Computed values

[PBEsol] Fe5Ga2Si in I4/mmm, under biaxial strain of +0.75% in the (001) plane: lattice constant a = 3.963 Å, lattice constant c = 11.21 Å, density = 8.431 g/cm³, mean distance to the nearest neighbour = 2.400 Å, shortest distance from Si to its first shell of neighbours = 2.381 Å, longest distance from Si to its first shell of neighbours = 2.381 Å
[HSE06] Ni2O(SO4) in C2/m: calculated band gap = 4.01 eV
[r2SCAN with HSE06 band edges] Ag2SiO3 in P2_12_12_1, B_Si: unpaired electrons (charge 0) = 1, unpaired electrons (charge -1) = 0.00
[HSE06 with spin–orbit coupling] BaCuScTe3 in Cmcm, n-type conduction: highest power factor over relaxation time (300 K) = 3.6 ×10¹⁰ W/(m K² s), highest power factor over relaxation time (600 K) = 9.9 ×10¹⁰ W/(m K² s), highest power factor over relaxation time (900 K) = 18 ×10¹⁰ W/(m K² s)
[r2SCAN] Y6Cu5Au in Cmmm: reflectance (450 nm) = 33 %, reflectance (550 nm) = 37 %, reflectance (633 nm) = 51 %, reflectance (650 nm) = 56 %
[r2SCAN] Ni5Ga3Sn2 in Cmcm: states at Fermi level with spin-orbit coupling = 0.39 per eV per atom
[r2SCAN] Sc7Cu2Te2 in Imm2 (remark: the magnetic order is undecided): net moment = 0.18 μB per atom
[r2SCAN+rVV10] MnGe2Te4 in R-3m: net moment = 0.00 μB per atom
[r2SCAN] ScZrPd2Sn2 in R3m: unscreened plasma energy of free electrons = 2.81 eV, least unscreened plasma energy over polarisations = 2.42 eV, lowest plasmon = 13.68 eV, sunlight absorbed by an opaque piece = 57 %, daylight through a 10 nm film = 25 %, width of hyperbolic range = 0.00 eV
[r2SCAN+rVV10] Ce2BiN in P4/nmm: states at the Fermi level = 0.61 per eV per atom
[HSE06] C6H18F4O2P2Si in P2_1/c: calculated least direct gap = 8.15 eV, calculated band gap with spin-orbit coupling = 8.15 eV
[PET-OMat-S (machine-learned potential)] HgAs2 in Fmmm: lowest optical phonon at the zone centre (negative if imaginary) = -49.92 cm⁻¹
[r2SCAN+rVV10] MnP2S8 in P-1: elastic constant (C11) = 94.5 GPa, elastic constant (C12) = 10.7 GPa, elastic constant (C13) = 12.2 GPa, elastic constant (C22) = 30.8 GPa, elastic constant (C23) = 21.0 GPa, elastic constant (C33) = 49.7 GPa
[PET-OMat-S (machine-learned potential)] Ir2Cd3 in P-3m1: elastic constant C11 = 146.3 GPa, elastic constant C12 = 125.3 GPa, elastic constant C13 = 62.91 GPa, elastic constant C33 = 250.6 GPa, elastic constant C44 = 19.36 GPa
[r2SCAN] Fe2MnAl in I4mm, dilute Rh impurity (remark: it replaces Fe; with a chemical potential of -0.05 eV for the replaced atom): heat of solution from its element = -1.04 eV
[r2SCAN+SOC] HgZn4SeTe4 in Cm (remark: doubtful: it includes the strain energy of another functional's geometry): energy of formation = -0.52 eV per atom